{"compound": "BaThBr₆", "space_group": "C2/c, no. 15", "method": "r²SCAN+rVV10", "conventional cell volume (32 atoms) [Å³]": 1165, "volume per atom [Å³]": 36.42}
{"compound": "Ca₂PtGaN", "space_group": "P4/mmm, no. 123", "method": "HSE12+SOC", "conventional cell volume (Z = 1) [Å³]": 95.55}
{"compound": "elemental rubidium (Rb)", "space_group": "I4/mmm, no. 139", "method": "PET-OMat-S (machine-learned potential)", "unit cell volume [Å³]": 180.6, "number of atoms in the cell": 2, "volume per atom [Å³]": 90.31}
{"compound": "SrScO₃", "space_group": "Pm3̄m, no. 221", "method": "SCAN", "unit cell volume [Å³]": 68.92, "number of formula units Z": 1}